{"formula": "rhombohedral MgZn3V2O8", "sg": "R-3m", "xc": "PBEsol", "cell volume (hexagonal axes) [Å³]": 439.9, "number of formula units Z": 3}